Calculated properties

Q: What does r²SCAN give for a neutral platinum vacancy defect in Al<sub>7</sub>Pt<sub>2</sub>Ti (space group I4/mmm)?
A: The vacancy formation energy of the most electronegative element is 3.99 eV and the net moment change per monovacancy (ΔM<sub>vac</sub>) is 0.00 μ_B.